First-principles data

At the DFT (LDA) level, InB2P3 (Cmcm) shows a conventional cell volume of 437.4 Å³, a number of formula units Z of 4 and a volume per atom of 18.22 Å³.

According to HSE06+D3(BJ), TaS3 (Cmcm) has a cell volume V (16 atoms) of 274.9 Å³ and a volume per atom of 17.18 Å³.

At the HSE06+D3 level, La5Si3 (I4/mcm) shows a cell volume of 837.1 Å³ and a number of atoms in the cell of 32.

At the DFT (LDA) level, SnSi7 (P21/m) shows a unit cell volume of 338.9 Å³ and a number of atoms in the cell of 16.

According to PET-MAD-S 1.6 (machine-learned potential), Sr2SbSnBi (P21/m) has a unit cell volume of 374.6 Å³ and a number of formula units Z of 2.

At the DFT (LDA) level, ScIn2GaO6 (R3) shows a unit cell volume (hexagonal axes) of 338.6 Å³ and a number of atoms in the cell of 30.

According to rev-vdW-DF2, SnGeSe2 (Pmc21) has a unit cell volume of 202.5 Å³ and a number of formula units Z of 2.

According to WC, LaCu2GeSi (I4mm) has a conventional cell volume of 171.0 Å³ and a number of atoms in the cell of 10.

According to MACE-MPA-0 (machine-learned potential), Ru2CoNi2Al5 (P4mm) has a unit cell volume of 126.4 Å³ and a number of atoms in the cell of 10.

At the DFT (r2SCAN) level, ScV2Al4 (I4/mmm) shows a cell volume of 222.1 Å³ and a number of atoms in the cell of 14.

According to PET-OMAD-S (machine-learned potential), InAl3PAs3 (R3m) has a conventional cell volume (hexagonal axes) of 564.0 Å³ and a number of formula units Z of 3.

According to DFT (r2SCAN), Sn4SSeTe2 (C2/m) has a cell volume of 462.7 Å³ and a number of formula units Z of 2.

At the r²SCAN+D3(BJ) level, MgIn2S4 (P63mc) shows a cell volume V (Z = 2) of 326.3 Å³.

At the r²SCANh level, In2SnTe (I-42d) shows a unit-cell volume (16 atoms) of 578.7 Å³.

According to MACE-MPA-0 (machine-learned potential), NiAuSn (I4/mmm) has a cell volume V of 213.6 Å³ and a number of formula units Z of 4.

At the r²SCAN+D3(BJ) level, wurtzite GaP (P63mc) shows a cell volume V of 81.20 Å³ and a number of formula units Z of 2.

At the PBE+D3(BJ) level, MoReS2Se2 (P3m1) shows a unit-cell volume of 216.1 Å³ and a number of atoms in the cell of 12.

At the rVV10 level, C10H8As3O6Ta (C2) shows a unit cell volume (56 atoms) of 756.5 Å³.

According to r²SCAN+rVV10, Cs4Na5Sb3 (P-43m) has a unit cell volume of 496.8 Å³, a number of formula units Z of 1 and a volume per atom of 41.40 Å³.

According to DFT (r2SCAN), CuAu-ordered AlGaN2 (P-4m2) has a unit cell volume of 43.64 Å³ and a number of atoms in the cell of 4.

At the DFT (r2SCAN) level, NaSr2IrO6 (P21/c) shows a unit cell volume (20 atoms) of 268.4 Å³.

According to DFT (r2SCAN), TaNbRu (P3m1) has a unit cell volume of 97.74 Å³ and a number of atoms in the cell of 6.

According to r²SCAN+rVV10, BaSi6 (C2/m) has a volume of the unit cell of 309.5 Å³, a number of atoms in the cell of 14 and a volume per atom of 22.11 Å³.

At the Hartree-Fock level, RuSn4P4 (P1) shows a unit-cell volume (9 atoms) of 216.4 Å³ and a volume per atom of 24.05 Å³.